First-principles data

compound & space group & theory & result \\
\hline
InGa4AlSb6 & P3m1 & PET-OMAD-S (machine-learned potential) & unit-cell volume 355.2 Å³; number of atoms in the cell 12 \\
Y5Rh2Pt2 & Pnma & r2SCAN+rVV10 & unit-cell volume (Z = 4) 805.3 Å³ \\
WGe2 & I4/mmm & PET-OMAD-S (machine-learned potential) & unit-cell volume 89.42 Å³; number of atoms in the cell 6 \\
Ag3Mg8Al3S14 & P21 & HSEsol & unit-cell volume 1226 Å³; number of atoms in the cell 56 \\
CuInTe2 & I-42d & r2SCAN & unit-cell volume 484.5 Å³; number of atoms in the cell 16; volume per atom 30.28 Å³ \\
rock-salt BaS & Fm-3m & PBEsol & unit-cell volume 255.5 Å³; number of formula units Z 4 \\
AuO & P4_2/mmc & r2SCAN & unit-cell volume 60.44 Å³; number of formula units Z 2 \\
CsNiInF6 & Imma & r2SCAN+U & unit-cell volume 610.6 Å³; number of atoms in the cell 36; volume per atom 16.96 Å³ \\
CuAuSn & I4/mmm & PBEsol & unit-cell volume (12 atoms) 212.8 Å³; volume per atom 17.74 Å³ \\
ZnGa2S4 & P-42m & HSE06 & unit-cell volume 147.0 Å³; number of atoms in the cell 7; volume per atom 21.00 Å³ \\
YHF2 & P4/mmm & PBEsol & unit-cell volume (4 atoms) 79.17 Å³ \\
NbTi2SiC4 & P3m1 & PET-OMAD-S (machine-learned potential) & unit-cell volume 100.2 Å³; number of atoms in the cell 8 \\
Sr2ZrTiO6 & C2/m & rigid-ion Morse (force field) & unit-cell volume 262.0 Å³; number of formula units Z 2 \\
Sr3PbPo3Te & Pm-3m & r2SCAN+rVV10 & unit-cell volume 305.7 Å³; number of atoms in the cell 8 \\
B3N2P & Fmm2 & PET-OMat-S+D3(BJ) (machine-learned potential) & unit-cell volume (24 atoms) 272.4 Å³; volume per atom 11.35 Å³ \\
CsNa3TiSe4 & P-43m & HSEsol & unit-cell volume 333.6 Å³; number of formula units Z 1 \\
CsKTeI4 & P-1 & r2SCAN & unit-cell volume (Z = 1) 356.5 Å³ \\
Ti9AlGa5 & Cm & PBEsol & unit-cell volume 469.3 Å³; number of formula units Z 2 \\
CoPtSi4 & R-3m & PET-OMat-S (machine-learned potential) & unit-cell volume (hexagonal axes) 522.7 Å³; number of atoms in the cell 36 \\
AsO2 & C2/c & r2SCAN & unit-cell volume (Z = 8) 250.5 Å³; volume per atom 10.44 Å³ \\
Rb2AgHCl6 & P21/c & r2SCAN+rVV10 & unit-cell volume 524.4 Å³; number of atoms in the cell 20 \\
KLuIn2Br6 & R3 & HISS+SOC & unit-cell volume (hexagonal axes, 30 atoms) 1146 Å³ \\
CaPo & Fm-3m & r2SCAN & unit-cell volume (8 atoms) 279.8 Å³ \\
SbTe2F6 & P-1 & r2SCAN+rVV10 & unit-cell volume 332.8 Å³; number of formula units Z 2 \\
Au2SnBi & Pmmn & WC & unit-cell volume (8 atoms) 194.4 Å³ \\
tetragonal SrSnO3 & - & r2SCAN & unit-cell volume 265.0 Å³; number of formula units Z 4; volume per atom 13.25 Å³ \\
PbCO3 & Pmmn & r2SCAN+rVV10 & unit-cell volume (10 atoms) 120.8 Å³ \\
Bi2B9SeS8 & P-3m1 & r2SCAN+rVV10 & unit-cell volume (80 atoms) 1388 Å³ \\
CaY2Pt2Au & I4mm & r2SCAN & unit-cell volume 525.3 Å³; number of atoms in the cell 24 \\
Ga3AlP2As2 & Fmm2 & GFN1-xTB (tight binding) & unit-cell volume (32 atoms) 726.3 Å³ \\
POI3 & P2_1/m & optB86b-vdW & unit-cell volume 364.9 Å³; number of formula units Z 2 \\
Pt2AgAu & P2/m & MS-PBEl & unit-cell volume 63.08 Å³; number of formula units Z 1; volume per atom 15.77 Å³ \\